First-principles data

With r²SCAN with HSE06's shift, we obtain for glassy hafnium yttrium aluminum oxide (Y/(Hf+Y+Al) = 0.27, Al/(Hf+Y+Al) = 0.13) (remark: a learned potential made the glass) a calculated optical band gap E_g from the Tauc plot of 5.558 eV and a RI at 633 nm of 2.014.
Calculations on glassy niobium tantalum gallium titanium oxide (Ta/(Nb+Ta+Ga+Ti) = 0.14, Ga/(Nb+Ta+Ga+Ti) = 0.1, Ti/(Nb+Ta+Ga+Ti) = 0.09) with r²SCAN with HSE06's shift (remark: a learned potential made the glass) yield a calculated optical band gap E_g from the Tauc plot of 4.323 eV and a RI at 633 nm of 2.068.
With r²SCAN with HSE06's shift, we obtain for glassy Ge–Si–Te–Se (6 at.% Ge, 28 at.% Si, 19 at.% Te and 47 at.% Se) (remark: a learned potential made the glass; this method failed a lab check: Tauc gap, between like materials) a calculated optical band gap E_g from the Tauc plot of 1.712 eV.
With r²SCAN with HSE06's shift, we obtain for glassy gallium zirconium oxide (Zr/(Ga+Zr) = 0.28) (remark: a learned potential made the glass) a calculated optical band gap E_g from the Tauc plot of 4.438 eV and a RI at 633 nm of 1.972.
Calculations on glassy tantalum hafnium aluminum oxide (Hf/(Ta+Hf+Al) = 0.19, Al/(Ta+Hf+Al) = 0.09) with r²SCAN with HSE06's shift (remark: a learned potential made the glass) yield a calculated optical band gap E_g from the Tauc plot of 4.787 eV and a RI at 633 nm of 2.076.
Calculations on glassy Ge–Sb–Te–Se (18 at.% Ge, 34 at.% Sb, 23 at.% Te and 25 at.% Se) with r²SCAN with HSE06's shift (remark: a learned potential made the glass; this method failed a lab check: Tauc gap, between like materials) yield a calculated optical band gap E_g from the Tauc plot of 0.604 eV.
Calculations on glassy zirconium hafnium tantalum oxide (Hf/(Zr+Hf+Ta) = 0.37, Ta/(Zr+Hf+Ta) = 0.19) with r²SCAN with HSE06's shift (remark: a learned potential made the glass) yield a calculated optical band gap E_g from the Tauc plot of 4.976 eV and a RI at 633 nm of 2.172.
With r²SCAN with HSE06's shift, we obtain for glassy aluminum silicon magnesium oxide (Si/(Al+Si+Mg) = 0.31, Mg/(Al+Si+Mg) = 0.14) (remark: a learned potential made the glass) a calculated optical band gap E_g from the Tauc plot of 5.84 eV and a RI at 633 nm of 1.596.
Calculations on amorphous Si65Sr20B15 oxynitride with 47% N with r²SCAN with HSE06's shift (remark: a learned potential made the glass) yield a calculated optical band gap E_g from the Tauc plot of 5.087 eV and a RI at 633 nm of 1.729.
With r²SCAN with HSE06's shift, we obtain for glassy SiAlON (29.9 at.% Si, 10 at.% Al, 30.6 at.% O and 29.4 at.% N) (remark: a learned potential made the glass) a calculated optical band gap E_g from the Tauc plot of 5.207 eV and a RI at 633 nm of 1.793.
With r²SCAN with HSE06's shift, we obtain for glassy hafnium scandium strontium oxide (Sc/(Hf+Sc+Sr) = 0.3, Sr/(Hf+Sc+Sr) = 0.19) (remark: a learned potential made the glass) a calculated optical band gap E_g from the Tauc plot of 5.422 eV and a RI at 633 nm of 2.012.
Calculations on amorphous Al45Sr33Hf22 oxide with r²SCAN with HSE06's shift (remark: a learned potential made the glass) yield a calculated optical band gap E_g from the Tauc plot of 5.582 eV and a RI at 633 nm of 1.774.
Calculations on glassy zirconium hafnium lanthanum titanium oxide (Hf/(Zr+Hf+La+Ti) = 0.23, La/(Zr+Hf+La+Ti) = 0.12, Ti/(Zr+Hf+La+Ti) = 0.06) with r²SCAN with HSE06's shift (remark: a learned potential made the glass) yield a calculated optical band gap E_g from the Tauc plot of 4.709 eV and a RI at 633 nm of 2.175.
Calculations on amorphous Ge35Sb25S40 with r²SCAN with HSE06's shift (remark: a learned potential made the glass; this method failed a lab check: Tauc gap, between like materials) yield a calculated optical band gap E_g from the Tauc plot of 0.632 eV.
With r²SCAN with HSE06's shift, we obtain for amorphous Hf74Lu18Ti8 oxide (remark: a learned potential made the glass) a calculated optical band gap E_g from the Tauc plot of 4.376 eV and a RI at 633 nm of 2.122.
With r²SCAN with HSE06's shift, we obtain for amorphous Al68P14Si11B7 oxide (remark: a learned potential made the glass) a calculated optical band gap E_g from the Tauc plot of 6.298 eV and a RI at 633 nm of 1.582.
With r²SCAN with HSE06's shift, we obtain for glassy aluminum titanium lanthanum oxide (Ti/(Al+Ti+La) = 0.29, La/(Al+Ti+La) = 0.1) (remark: a learned potential made the glass) a calculated optical band gap E_g from the Tauc plot of 4.379 eV and a RI at 633 nm of 1.960.
Calculations on glassy aluminum hafnium zirconium oxide (Hf/(Al+Hf+Zr) = 0.35, Zr/(Al+Hf+Zr) = 0.28) with r²SCAN with HSE06's shift (remark: a learned potential made the glass) yield a calculated optical band gap E_g from the Tauc plot of 5.45 eV and a RI at 633 nm of 1.990.
Calculations on amorphous Ge40Si8Se52 with r²SCAN with HSE06's shift (remark: a learned potential made the glass; this method failed a lab check: Tauc gap, between like materials) yield a calculated optical band gap E_g from the Tauc plot of 1.036 eV.
Calculations on amorphous Hf53La26Ti12Si9 oxide with r²SCAN with HSE06's shift (remark: a learned potential made the glass) yield a calculated optical band gap E_g from the Tauc plot of 4.66 eV and a RI at 633 nm of 2.051.
Calculations on glassy aluminum silicon zirconium oxide (Si/(Al+Si+Zr) = 0.37, Zr/(Al+Si+Zr) = 0.06) with r²SCAN with HSE06's shift (remark: a learned potential made the glass) yield a calculated optical band gap E_g from the Tauc plot of 5.718 eV and a RI at 633 nm of 1.624.
Calculations on glassy tantalum silicon oxide (Si/(Ta+Si) = 0.13) with r²SCAN with HSE06's shift (remark: a learned potential made the glass) yield a calculated optical band gap E_g from the Tauc plot of 4.732 eV and a RI at 633 nm of 2.032.
With r²SCAN with HSE06's shift, we obtain for glassy AlHfSiON (25.1 at.% Al, 11.7 at.% Hf, 5 at.% Si, 32.6 at.% O and 25.6 at.% N) (remark: a learned potential made the glass) a calculated optical band gap E_g from the Tauc plot of 4.15 eV and a RI at 633 nm of 2.046.
With r²SCAN with HSE06's shift, we obtain for amorphous Al80Y20 oxide (remark: a learned potential made the glass) a calculated optical band gap E_g from the Tauc plot of 5.669 eV and a RI at 633 nm of 1.730.
Calculations on glassy AlBON (30.3 at.% Al, 12.4 at.% B, 44.2 at.% O and 13.2 at.% N) with r²SCAN with HSE06's shift (remark: a learned potential made the glass) yield a calculated optical band gap E_g from the Tauc plot of 5.445 eV and a RI at 633 nm of 1.722.
Calculations on glassy SiAlON (31.9 at.% Si, 9 at.% Al, 22.4 at.% O and 36.6 at.% N) with r²SCAN with HSE06's shift (remark: a learned potential made the glass) yield a calculated optical band gap E_g from the Tauc plot of 4.967 eV and a RI at 633 nm of 1.876.
Calculations on glassy LaAlHfON (22.2 at.% La, 12.2 at.% Al, 9.1 at.% Hf, 30 at.% O and 26.6 at.% N) with r²SCAN with HSE06's shift (remark: a learned potential made the glass) yield a calculated optical band gap E_g from the Tauc plot of 3.25 eV and a RI at 633 nm of 2.296.
Calculations on glassy silicon boron titanium oxide (B/(Si+B+Ti) = 0.36, Ti/(Si+B+Ti) = 0.15) with r²SCAN with HSE06's shift (remark: a learned potential made the glass) yield a calculated optical band gap E_g from the Tauc plot of 4.825 eV and a RI at 633 nm of 1.560.
Calculations on glassy hafnium scandium yttrium oxide (Sc/(Hf+Sc+Y) = 0.14, Y/(Hf+Sc+Y) = 0.06) with r²SCAN with HSE06's shift (remark: a learned potential made the glass) yield a calculated optical band gap E_g from the Tauc plot of 5.398 eV and a RI at 633 nm of 2.091.
With r²SCAN with HSE06's shift, we obtain for glassy bismuth gallium tantalum lead oxide (Ga/(Bi+Ga+Ta+Pb) = 0.21, Ta/(Bi+Ga+Ta+Pb) = 0.18, Pb/(Bi+Ga+Ta+Pb) = 0.08) (remark: a learned potential made the glass) a calculated optical band gap E_g from the Tauc plot of 3.724 eV and a RI at 633 nm of 2.257.
With r²SCAN with HSE06's shift, we obtain for glassy silicon aluminum titanium zirconium oxide (Al/(Si+Al+Ti+Zr) = 0.23, Ti/(Si+Al+Ti+Zr) = 0.22, Zr/(Si+Al+Ti+Zr) = 0.05) (remark: a learned potential made the glass) a calculated optical band gap E_g from the Tauc plot of 4.54 eV and a RI at 633 nm of 1.690.
With r²SCAN with HSE06's shift, we obtain for glassy Ge–Se–S (49 at.% Ge, 39 at.% Se and 12 at.% S) (remark: a learned potential made the glass; this method failed a lab check: Tauc gap, between like materials) a calculated optical band gap E_g from the Tauc plot of 0.924 eV.